Hf2NbMn9 in R-3m, #166 by r2SCAN => ΔE_hull 118 meV atom⁻¹, cohesive energy of the solid 4.01 eV/atom, DOS at EF 0.72 per eV per atom, unrenormalized Sommerfeld coefficient γ0 20.5 mJ/(mol K²), crystallographic density Dx 8.59 g/cm3, formation energy E_f calculated with spin–orbit coupling (SOC) 0.006 eV/atom
Ti3VNi2 in Pmma by r2SCAN => ΔE_hull 30 meV atom⁻¹, cohesive energy of the solid 4.92 eV/atom, DOS at EF 0.86 per eV per atom, unrenormalized Sommerfeld coefficient γ0 12.18 mJ/(mol K²), crystallographic density Dx 6.14 g/cm3
Co4B3 in C2/c, #15 by r2SCAN => ΔE_hull 76 meV atom⁻¹, cohesive energy of the solid 5.52 eV/atom, DOS at EF 0.23 per eV per atom, unrenormalized Sommerfeld coefficient γ0 3.78 mJ/(mol K²), crystallographic density Dx 7.72 g/cm3
β-ZnP2 in P21/c by r2SCAN => molar heat capacity at constant volume at 50 K 12.6 J/(mol K), molar heat capacity at constant volume at 100 K 31.2 J/(mol K), molar heat capacity at constant volume at 200 K 54.3 J/(mol K), molar heat capacity at constant volume at 298 K 63.9 J/(mol K), molar heat capacity at constant volume at 600 K 71.7 J/(mol K), molar heat capacity at constant volume at 1000 K 73.8 J/(mol K) [lab value: ZnP2 (phase not stated): heat capacity = 73.2 J/(mol K) (298 K)]
Mg4Pd2Pt in R-3m, #166 by r2SCAN => ΔE_hull 80 meV atom⁻¹, cohesive energy of the solid 3.61 eV/atom, DOS at EF 0.37 per eV per atom, unrenormalized Sommerfeld coefficient γ0 6.09 mJ/(mol K²), crystallographic density Dx 6.81 g/cm3, formation energy E_f calculated with spin–orbit coupling (SOC) -0.632 eV/atom
ZnCO3 in Pnma, #62 by r2SCAN => molar heat capacity at constant volume at 50 K 12.5 J/(mol K), molar heat capacity at constant volume at 100 K 36.5 J/(mol K), molar heat capacity at constant volume at 200 K 63.5 J/(mol K), molar heat capacity at constant volume at 298 K 78.5 J/(mol K), molar heat capacity at constant volume at 600 K 103.5 J/(mol K), molar heat capacity at constant volume at 1000 K 115.0 J/(mol K) [lab value: ZnCO3 (R-3c): heat capacity = 79.7 J/(mol K) (298 K)]
Ru2Co3, (001) film, about 13 Å thick ({110} on the underlying cubic axes), with Ir for the outermost Ru by PBEsol+DMFT => Sommerfeld constant 51.00 mJ/(mol K²)
Ti3GaC in P4/mbm by r2SCAN => ΔE_hull 47 meV atom⁻¹, cohesive energy of the solid 5.61 eV/atom, DOS at EF 0.54 per eV per atom, unrenormalized Sommerfeld coefficient γ0 6.35 mJ/(mol K²), crystallographic density Dx 5.26 g/cm3
VMo15 in Cmmm, #65 by r2SCAN => ΔE_hull 0.0 meV atom⁻¹, cohesive energy of the solid 5.60 eV/atom, DOS at EF 0.50 per eV per atom, unrenormalized Sommerfeld coefficient γ0 18.7 mJ/(mol K²), crystallographic density Dx 9.99 g/cm3
ScFe6Ga6 in Immm by r2SCAN => ΔE_hull 0.0 meV atom⁻¹, cohesive energy of the solid 4.05 eV/atom, DOS at EF 0.40 per eV per atom, unrenormalized Sommerfeld coefficient γ0 12.3 mJ/(mol K²), crystallographic density Dx 7.37 g/cm3
Mg2MnRhAs2 in Ibam, #72 by r2SCAN => ΔE_hull 74 meV atom⁻¹, cohesive energy of the solid 3.56 eV/atom, DOS at EF 0.51 per eV per atom, unrenormalized Sommerfeld coefficient γ0 7.26 mJ/(mol K²), crystallographic density Dx 5.79 g/cm3
WCo5 in Cmmm, #65 by PBEsol+DMFT => Sommerfeld constant 34.134 mJ/(mol K²)
ZrAl8C7 in R-3m, #166 by r2SCAN => equilibrium volume at room temperature 11.79 Å^3/atom, density ρ at room temperature 3.44 g/cm3, bulk modulus without zero-point or thermal effects 179 GPa, B(0 K) 174 GPa, B(300 K) 173 GPa, Cp(300 K) 274 J/(mol K)
a-HfGeOx (Hf:Ge = 76:24) by r²SCAN+rVV10 (remark: a learned potential made the glass) => vibrational entropy at room temperature 2.41 k_B per atom, zero-point energy per atom 70.2 meV atom⁻¹
Cs4AuSe in I4_1/amd, #141 by r2SCAN => ΔE_hull 36 meV atom⁻¹, cohesive energy of the solid 2.18 eV/atom, DOS at EF 0.48 per eV per atom, unrenormalized Sommerfeld coefficient γ0 6.84 mJ/(mol K²), crystallographic density Dx 4.29 g/cm3, formation energy E_f calculated with spin–orbit coupling (SOC) -0.719 eV/atom
BaCaSbF7 in P2_1/c, #14 by r2SCAN => S_vib at 50 K 33 J/(mol K), S_vib at 100 K 97 J/(mol K), S_vib at 200 K 212 J/(mol K), S_vib at 298 K 297 J/(mol K), S_vib at 600 K 462 J/(mol K), S_vib at 1000 K 587 J/(mol K)
LaPd4Cu in Cmmm, #65 by r2SCAN => ΔE_hull 0.0 meV atom⁻¹, cohesive energy of the solid 4.64 eV/atom, DOS at EF 0.41 per eV per atom, unrenormalized Sommerfeld coefficient γ0 5.82 mJ/(mol K²), crystallographic density Dx 9.78 g/cm3
Y4Au9Al13 in P-6m2, #187 by r2SCAN => ΔE_hull 0.0 meV atom⁻¹, cohesive energy of the solid 4.32 eV/atom, DOS at EF 0.35 per eV per atom, unrenormalized Sommerfeld coefficient γ0 21.3 mJ/(mol K²), crystallographic density Dx 8.49 g/cm3, formation energy E_f calculated with spin–orbit coupling (SOC) -0.746 eV/atom
KAg2Cl3 in Immm by a learned potential, quasi-harmonic to first order, at constant pressure, without any electrons' part, on a structure that the potential relaxed and DFT didn't => Cp at room temperature (MLIP) 153.0 J/(mol K)
LaCoGe3 in I4mm, #107 by PBEsol+DMFT => Sommerfeld constant 4.980 mJ/(mol K²) [lab value: Sommerfeld coefficient = 4.4 mJ/(mol K²)]
La14InSn in P4/mmm, #123 by r2SCAN => ΔE_hull 16 meV atom⁻¹, cohesive energy of the solid 4.01 eV/atom, DOS at EF 1.05 per eV per atom, unrenormalized Sommerfeld coefficient γ0 39.7 mJ/(mol K²), crystallographic density Dx 6.46 g/cm3, formation energy E_f calculated with spin–orbit coupling (SOC) -0.220 eV/atom
Ca3Ag2In in Cmmm, #65 by r2SCAN => ΔE_hull 20 meV atom⁻¹, cohesive energy of the solid 2.78 eV/atom, DOS at EF 0.49 per eV per atom, unrenormalized Sommerfeld coefficient γ0 6.84 mJ/(mol K²), crystallographic density Dx 4.78 g/cm3
BaRhZn2 in Cmcm, #63 by r2SCAN => ΔE_hull 12 meV atom⁻¹, cohesive energy of the solid 2.99 eV/atom, DOS at EF 0.63 per eV per atom, unrenormalized Sommerfeld coefficient γ0 5.96 mJ/(mol K²), crystallographic density Dx 6.75 g/cm3
Eu2Ni2Al3 in C2/m, #12 by r2SCAN => ΔE_hull 41 meV atom⁻¹, cohesive energy of the solid 3.96 eV/atom, DOS at EF 0.74 per eV per atom, unrenormalized Sommerfeld coefficient γ0 12.25 mJ/(mol K²), crystallographic density Dx 6.15 g/cm3
CoPd4In5 in P4/mmm, #123 by PBEsol+DMFT => Sommerfeld constant 18.64 mJ/(mol K²)
Y2NiGa7 in P4mm by r2SCAN => ΔE_hull 47 meV atom⁻¹, cohesive energy of the solid 3.82 eV/atom, DOS at EF 0.24 per eV per atom, unrenormalized Sommerfeld coefficient γ0 5.6 mJ/(mol K²), crystallographic density Dx 6.63 g/cm3
amorphous Hf64Al36 oxynitride with 21% N by r²SCAN+rVV10 (remark: a learned potential made the glass) => vibrational entropy at room temperature 2.19 k_B per atom, zero-point energy per atom 75.3 meV atom⁻¹
V2MoSi2 in P4/mbm, #127 by PBEsol+DMFT => Sommerfeld constant 12.020 mJ/(mol K²)
La3Rh6Ge5 in Pmmn, #59 by r2SCAN => ΔE_hull 35 meV atom⁻¹, cohesive energy of the solid 5.48 eV/atom, DOS at EF 0.40 per eV per atom, unrenormalized Sommerfeld coefficient γ0 13.3 mJ/(mol K²), crystallographic density Dx 8.70 g/cm3
Sr3LaPd8 in R3m by r2SCAN => ΔE_hull 13 meV atom⁻¹, cohesive energy of the solid 4.21 eV/atom, DOS at EF 0.65 per eV per atom, unrenormalized Sommerfeld coefficient γ0 18.5 mJ/(mol K²), crystallographic density Dx 8.60 g/cm3
MgCN2 in R-3m, #166 by r2SCAN => S_vib at 50 K 1.6 J/(mol K), S_vib at 100 K 9.2 J/(mol K), S_vib at 200 K 33.6 J/(mol K), S_vib at 298 K 56.4 J/(mol K), S_vib at 600 K 107.6 J/(mol K), S_vib at 1000 K 152.0 J/(mol K)
Zr6SiTe2 in P-62m, #189 by r2SCAN => ΔE_hull 39 meV atom⁻¹, cohesive energy of the solid 5.56 eV/atom, DOS at EF 0.75 per eV per atom, unrenormalized Sommerfeld coefficient γ0 15.93 mJ/(mol K²), crystallographic density Dx 7.11 g/cm3, formation energy E_f calculated with spin–orbit coupling (SOC) -0.738 eV/atom